Calculated properties

KAg2MnCl6 [P1] was studied in r2SCAN+U+rVV10, where its calculated energy band gap equals 0.0 eV. Within r2SCAN, Sc<sub>2</sub>MgTi intermetallic [P4/mmm] is found to have a plasma energy of 1.90 eV, a √⟨v_F²⟩ of 3.14 ×10⁵ m/s, a ρ<sub>0</sub> × λ of 45.6 ×10⁻¹⁶ Ω m², a minimum plasma frequency of 1.52 eV, a largest intraband plasma frequency of 2.07 eV and an electrical resistivity times electron mean free path (ρ·λ) for transport along the best axis of 40.5 ×10⁻¹⁶ Ω m².